Simulation summary

When tetragonal Na2CaSiSe4 (I-42m, #121) is calculated with MACE-MPA-0 (machine-learned potential), the cell volume V (16 atoms) is 396.9 Å³.
We ran r2SCAN+rVV10 on MgCd2Se2S (Cmc21) and found that its cell volume V (24 atoms) is 632.2 Å³ and its volume per atom is 26.34 Å³.
When Hf3TaNi2 (Fmm2) is calculated with SevenNet-l3i5 (machine-learned potential), the cell volume V (24 atoms) is 414.6 Å³.
We ran r2SCAN+rVV10 on orthorhombic PtSnTe (Pca21, #29) and found that its cell volume V is 276.7 Å³ and its number of atoms in the cell is 12.
When c-sodium tetraselenophosphate is calculated with DFT-r2SCAN, the cell volume V (16 atoms) is 390.1 Å³ and the volume per atom is 24.38 Å³.
When monoclinic LiVO2 (C2/m, #12) is calculated with r2SCAN+U, the cell volume V is 71.52 Å³, the number of formula units Z is 2 and the volume per atom is 8.940 Å³.
When monoclinic LaNb2O6 (C2/m, #12) is calculated with DFT-PBEsol, the cell volume V (Z = 2) is 252.2 Å³ and the volume per atom is 14.01 Å³.
We ran PET-OMAD-S (machine-learned potential) on orthorhombic NiAuSn8 (C222, #21) and found that its cell volume V (20 atoms) is 469.1 Å³ and its volume per atom is 23.46 Å³.
We ran DFT-r2SCAN on rhombohedral LiYS2 (R-3m, #166) and found that its cell volume V (hexagonal axes) is 245.2 Å³ and its number of formula units Z is 3.
When monoclinic Ag2Au2Zn3 (C2/m, #12) is calculated with DFT-r2SCAN, the cell volume V is 223.6 Å³ and the number of atoms in the cell is 14.
When cubic ZrV4Mo (F-43m, #216) is calculated with DFT-HSE06, the cell volume V (24 atoms) is 359.7 Å³ and the volume per atom is 14.99 Å³.
When tetragonal Hf3Ag (P4/mmm, #123) is calculated with DFT (LDA), the cell volume V (Z = 1) is 77.88 Å³.
We ran PET-OMat-S (machine-learned potential) on cubic KSrRhH6 (F-43m, #216) and found that its cell volume V (Z = 4) is 470.9 Å³.
When SrCoCl4 (I41/a) is calculated with r2SCAN+U, the cell volume V (Z = 4) is 612.2 Å³.
When hexagonal barium dihydride is calculated with DFT-PBE, the cell volume V (6 atoms) is 102.7 Å³ and the volume per atom is 17.12 Å³.
We ran PET-OMat-S (machine-learned potential) on trigonal PbMn2Cl6 (P-31m, #162) and found that its cell volume V is 236.3 Å³ and its number of formula units Z is 1.